{"compound": "I2RbTl", "space_group": "No. 123", "method": "r2SCAN+rVV10", "unit cell volume [Å³]": 156.3, "number of formula units Z": 1}
{"compound": "Cs2HfTb2Te6", "space_group": "No. 12", "method": "r2SCAN+rVV10", "unit cell volume (22 atoms) [Å³]": 878.9}
{"compound": "HgNb2O6", "space_group": "C2/m", "method": "r²SCAN", "unit cell volume (Z = 2) [Å³]": 245.5, "volume per atom [Å³]": 13.64}
{"compound": "L10 FeNi", "space_group": "No. 123", "method": "vdW-DF2", "unit cell volume [Å³]": 24.58, "number of formula units Z": 1, "volume per atom [Å³]": 12.29}